First-principles data

At the DFT (r2SCAN) level, Sr2Pd2Si3Ge3 (C2) shows a cell volume V of 391.3 Å³ and a number of formula units Z of 2.
According to r²SCAN0, Ca2Mg5Si8O22(OH)2 (C2/m) has a volume of the conventional unit cell (Z = 2) of 893.8 Å³ and a volume per atom of 10.90 Å³.
According to WC, Ag3BiO4 (P-43m) has a unit cell volume (Z = 1) of 134.4 Å³.
According to DFT (PBEsol), ThZrTiO6 (Cm) has a cell volume V of 244.7 Å³ and a number of formula units Z of 2.
At the optB88-vdW level, dhcp Al (P63/mmc) shows a conventional cell volume (4 atoms) of 66.96 Å³ and a volume per atom of 16.74 Å³.
According to rev-vdW-DF2, PtW2Te3Se3 (R3) has a unit cell volume (hexagonal axes, 27 atoms) of 646.1 Å³.
At the optB88-vdW level, Pd2Bi2TeSe (P21) shows a volume of the unit cell (12 atoms) of 304.1 Å³.
According to r²SCAN+rVV10, LiBa2Ag3S4 (P-4m2) has a unit cell volume (Z = 1) of 218.1 Å³ and a volume per atom of 21.81 Å³.
At the DFT (PBEsol) level, Mg3ZnSi4P8 (P1) shows a unit cell volume of 325.1 Å³ and a number of atoms in the cell of 16.
At the DFT (r2SCAN) level, SnGe3C4 (R-3m) shows a conventional cell volume (hexagonal axes, 48 atoms) of 645.0 Å³ and a volume per atom of 13.44 Å³.
At the PBE+U level, Mn2Ni3O8 (C2/m) shows a volume of the unit cell (Z = 2) of 264.7 Å³.
At the PET-OMAD-S (machine-learned potential) level, TaVSe5 (I4mm) shows a unit cell volume (Z = 2) of 502.2 Å³ and a volume per atom of 35.87 Å³.
According to r²SCAN+SOC, WRu3Cu2 (P4/mmm) has a volume of the unit cell (6 atoms) of 80.38 Å³ and a volume per atom of 13.40 Å³.
At the PET-OMat-S (machine-learned potential) level, Ti6TaMoCu4 (I4/mmm) shows a volume of the conventional unit cell (Z = 2) of 367.4 Å³.
According to DFT (PBEsol), MgTaAu2 (I4/mmm) has a unit cell volume of 138.1 Å³, a number of formula units Z of 2 and a volume per atom of 17.26 Å³.
At the r²SCAN+rVV10 level, VNS4 (P-1) shows a cell volume (Z = 2) of 253.6 Å³.
At the DFT (r2SCAN) level, ZrTiAs2O (C2/m) shows a cell volume of 369.6 Å³ and a number of atoms in the cell of 20.
According to r²SCAN+rVV10, Na4Li2PbO5 (I4mm) has a unit cell volume of 283.0 Å³ and a number of atoms in the cell of 24.
At the DFT (PBEsol) level, perovskite KMgF3 (Pm-3m) shows a unit-cell volume of 63.44 Å³, a number of formula units Z of 1 and a volume per atom of 12.69 Å³.
At the DFT (r2SCAN) level, TiCu3Au2 (Pmm2) shows a unit cell volume of 263.2 Å³, a number of atoms in the cell of 18 and a volume per atom of 14.62 Å³.
According to DFT (PBEsol), Sr2CuWO6 (I4/m) has a volume of the unit cell (20 atoms) of 246.1 Å³.
At the DFT (PBEsol) level, W2HfSi2C5 (P3m1) shows a volume of the conventional unit cell (Z = 1) of 123.0 Å³ and a volume per atom of 12.30 Å³.
At the r²SCAN+rVV10 level, HfGeTe3 (Pnma) shows a unit cell volume (Z = 4) of 634.2 Å³.
According to HISS+SOC, tetragonal BaNi2P4 has a cell volume (14 atoms) of 239.8 Å³.